ThCr2Si2-type BaRu2As2 by DFT (LDA) → unit cell volume (10 atoms) 202.9 Å³